DFT results

Compound  Space group  Method  Result
La₅Si₃  I4/mcm  rVV10  cell volume 911.0 Å³; number of formula units Z 4
Rb₂BeSiTe₄  Fddd  r²SCAN+rVV10  unit cell volume (Z = 8) 2303 Å³
Si5Sn  R32  PET-MAD-S 1.6 (machine-learned potential)  unit cell volume (hexagonal axes, Z = 3) 317.3 Å³
SnTa2MoS6  P6322  r²SCAN+rVV10  unit cell volume 407.8 Å³; number of atoms in the cell 20
Li₃AgRe₄O₈F₁₆  Pmm2  r²SCAN+rVV10  unit-cell volume (64 atoms) 828.2 Å³
LaNb₂Ga₂  I4/mmm  DFT (r2SCAN)  unit-cell volume 210.8 Å³; number of atoms in the cell 10; volume per atom 21.08 Å³
SrAg2GeS4  I222  DFT (r2SCAN)  conventional cell volume 361.9 Å³; number of atoms in the cell 16; volume per atom 22.62 Å³
Mg₂SrWO₆  C2/m  DFT (r2SCAN)  volume of the unit cell 265.7 Å³; number of atoms in the cell 20; volume per atom 13.28 Å³
Li₁₅CuNb₂O₁₅  C2/m  DFT (r2SCAN)  unit cell volume (Z = 2) 613.1 Å³; volume per atom 9.290 Å³
Gd₂In  P6₃/mmc  DFT (PBEsol)  cell volume V 165.6 Å³; number of atoms in the cell 6
Ag₄InSn₂Sb  I4/mmm  DFT (LDA)  conventional cell volume (Z = 2) 352.1 Å³; volume per atom 22.01 Å³
CdIn₂SiAs₄  I4̄2m  DFT (PBEsol)  conventional cell volume 413.7 Å³; number of formula units Z 2; volume per atom 25.86 Å³
RbAlTi3O8  Cm  DFT (r2SCAN)  cell volume V (Z = 2) 297.7 Å³
TiGeSe  P4/nmm  PET-OMAD-S (machine-learned potential)  cell volume V (6 atoms) 99.36 Å³
NaCdPSe4  I-4  vdW-DF3-opt2  volume of the unit cell 418.1 Å³; number of formula units Z 2
CaMg₄Hf  P6̄m2  revPBE  unit cell volume 303.9 Å³; number of formula units Z 2; volume per atom 25.32 Å³
C6H11F6N2P  P21/c  DFT (LDA)  volume of the conventional unit cell (104 atoms) 898.0 Å³
LiAcFeH₆  P3m1  DFT (r2SCAN)  volume of the conventional unit cell (9 atoms) 89.09 Å³; volume per atom 9.899 Å³
Rh7Ir2  P-3m1  vdW-DF-cx  unit cell volume 123.4 Å³; number of atoms in the cell 9; volume per atom 13.71 Å³
Cr3Se4  C2/m  DFT (PBE)  unit cell volume (14 atoms) 284.4 Å³
K2Ba2O3  C2/m  r²SCAN+rVV10  unit cell volume (14 atoms) 333.5 Å³
MgLaNi2Sb2  P-3m1  DFT (PBEsol)  cell volume (6 atoms) 118.0 Å³
SrCu₄As₂  R3̄m  DFT (PBE)  conventional cell volume (hexagonal axes, Z = 3) 362.9 Å³
strontium titanate  R3m  PET-OMAD-S (machine-learned potential)  volume of the conventional unit cell (hexagonal axes) 177.0 Å³; number of formula units Z 3